Simulation summary

At the r²SCAN level, Nb2Au (Fmmm, No. 69) shows an energy above the convex hull of 8 meV per atom, an E_coh per atom of 5.59 eV atom⁻¹, a DOS at E_F of 0.65 per eV per atom, a bare linear specific-heat coefficient γ_b of 4.62 mJ/(mol K²), a ρ of 12.04 g/cm3 and a ΔE_f with SOC of -0.182 eV atom⁻¹.
At the r2SCAN+rVV10 level, Co5IrTe12 (C2/m) shows an energy above the convex hull of 45 meV per atom, an E_coh per atom of 3.65 eV atom⁻¹, a DOS at E_F of 0.45 per eV per atom, a bare linear specific-heat coefficient γ_b of 19.1 mJ/(mol K²), a ρ of 7.95 g/cm3 and a ΔE_f with SOC of -0.170 eV atom⁻¹.
At the r²SCAN level, URu2Zn (P4/mmm) shows an energy above the convex hull of 0.0 meV per atom, an E_coh per atom of 5.26 eV atom⁻¹, a DOS at E_F of 0.49 per eV per atom, a bare linear specific-heat coefficient γ_b of 4.68 mJ/(mol K²), a ρ of 13.36 g/cm3 and a ΔE_f with SOC of -0.437 eV atom⁻¹.
At the r²SCAN level, La3RuAg (P-1, No. 2) shows an energy above the convex hull of 39 meV per atom, an E_coh per atom of 4.47 eV atom⁻¹, a DOS at E_F of 0.76 per eV per atom, a bare linear specific-heat coefficient γ_b of 8.95 mJ/(mol K²) and a ρ of 7.10 g/cm3.
According to r²SCAN, InTi5Se2S6 (C2/m, No. 12) has an energy above the convex hull of 38 meV per atom, an E_coh per atom of 4.92 eV atom⁻¹, a DOS at E_F of 0.37 per eV per atom, a bare linear specific-heat coefficient γ_b of 12.2 mJ/(mol K²) and a ρ of 4.32 g/cm3.
According to r²SCAN, V4GaAsN2 (P-6m2) has an energy above the convex hull of 95 meV per atom, an E_coh per atom of 5.09 eV atom⁻¹, a DOS at E_F of 0.55 per eV per atom, a bare linear specific-heat coefficient γ_b of 10.32 mJ/(mol K²) and a ρ of 6.60 g/cm3.
According to r²SCAN, Ba3Rh2Sn4 (C2/m) has an energy above the convex hull of 59 meV per atom, an E_coh per atom of 4.02 eV atom⁻¹, a DOS at E_F of 0.54 per eV per atom, a bare linear specific-heat coefficient γ_b of 11.43 mJ/(mol K²), a ρ of 6.69 g/cm3 and a ΔE_f with SOC of -0.686 eV atom⁻¹.
At the r²SCAN level, V3Mo5 (P4/mmm) shows an energy above the convex hull of 3 meV per atom, an E_coh per atom of 5.40 eV atom⁻¹, a DOS at E_F of 0.53 per eV per atom, a bare linear specific-heat coefficient γ_b of 10.08 mJ/(mol K²) and a ρ of 8.97 g/cm3.